Computed values

With DFT-r2SCAN, we obtain for orthorhombic Al2La3Sr (Pmc2_1) an unscreened intraband plasma energy of 1.92 eV, an unscreened plasma energy (minimum over polarisation directions) of 1.71 eV, a lowest plasmon frequency of 11.40 eV, a Q_LSP (−ε′/ε″) at 633 nm of 0.17, a solar energy absorption of an opaque layer of 41 % and a visible light transmittance of a 10 nm film of 22 %.
Calculations on rhombohedral Al3NiTa2 (R-3m) with MACE-MPA-0 (machine-learned potential) yield a formation energy from the elements of -0.45 eV per atom.
Calculations on trigonal CeLi2P2 (P-3m1) with DFT-HSE06 yield an electronic part of the relative permittivity (εel) of 10.4, a n of 3.23, an optical anisotropy Δn of 0.654, an electronic zero-frequency reflectivity R(0) of 0.278 and an electronic polarizability of 18.0 Å³ per formula unit.
With r²SCAN with HSE06 band edges, we obtain for Cr on Al's site in Sr5CaAl2O8F2 (Fmm2) an unpaired-electron count n_unp at a net charge of +3 of 0.00, an unpaired-electron count n_unp at a net charge of +2 of 1, an unpaired-electron count n_unp at a net charge of +1 of 2, an unpaired-electron count n_unp at a net charge of 0 of 3, an unpaired-electron count n_unp at a net charge of -1 of 4 and an unpaired-electron count n_unp at a net charge of -2 of 5.
Calculations on rhombohedral Ac2IrK2O7 (R-3c) with DFT-r2SCAN yield a hole eff. mass (ab plane) of 4.0 m₀ and a hole effective mass along the c axis of 4.0 m₀.
Calculations on Mg_Al in triclinic ordered Ga1.75Al0.25O3 (P-1) (Δμ at the growth limit of lowest defect ΔHf) with r²SCAN with HSE06 band edges (remark: further charges may be stable) yield a defect formation energy E^f for a mid-gap Fermi level of 1.10 eV.
Calculations on Ba2TiNb4O9 (P4/mmm) with DFT-r2SCAN yield a current spin polarisation (positive for majority spin) of 0.00 %, a minimum plasma energy ħω_p over all directions of 1.28 eV, an ωp (maximum over directions) of 2.75 eV, a ρ × λ of 38.2 10⁻¹⁶ Ω m², a ρλ along the best axis of 30.4 10⁻¹⁶ Ω m² and a resistivity times electron mean free path along the axis where the product is largest of 78.6 10⁻¹⁶ Ω m².
Calculations on P63/mmc Re(0001) on R-3c ScBO3(10-11) with r²SCAN+rVV10 yield a minimum distance across the interface d_min of 2.15 Å and an interfacial dipole shift of 1.30 eV.
Calculations on an isolated Ca solute atom in orthorhombic NbPd2 (Immm) with DFT-r2SCAN (remark: it replaces Nb; with a chemical potential of -0.39 eV for the replaced atom) yield a heat of solution ΔH_sol from the pure element of 0.41 eV.
With RPA+ on r²SCAN's orbitals, we obtain for Cu migration by the interstitial mechanism in BAs (zinc-blende, charge +1) (remark: this method missed its lab check) a 3D migration barrier of 1.12 eV.
Calculations on MgRuO4 (P2/c) (at 300 K) with DFT-r2SCAN yield a median group speed of heat-carrying modes in the direction of poorest heat conduction of 2.3 km s⁻¹ and a median lifetime of heat-carrying phonons along the direction of lowest thermal conductivity of 6.9 ps.
With DFT-r2SCAN, we obtain for trigonal Bi2CaO6 (P-31m) (T = 600 K) a median group speed of heat-carrying modes in the direction of poorest heat conduction of 1.3 km s⁻¹ and a median lifetime of heat-carrying phonons along the direction of lowest thermal conductivity of 5.6 ps.
With DFT-HSE06, we obtain for ScTe4 (P4/mcc) a computed electronic band gap Eg with SOC included of 0.00 eV.
With r²SCAN+U, we obtain for rhombohedral BMnO3 (R-3) a bulk modulus B0 of 162 GPa.
Calculations on Y2Rh2In (Immm) with DFT-r2SCAN yield a computed bandgap energy of 0.00 eV.
With r²SCAN+U, we obtain for trigonal AgCoF6Rh (P312) (T = 300 K) a lattice thermal conductivity along the a axis within a single 100 nm grain of 2.0 W/mK, a single-grain lattice thermal conductivity κl (b axis, 100 nm grain) of 2.0 W/mK and a lattice thermal conductivity along the c axis within a single 100 nm grain of 0.90 W/mK.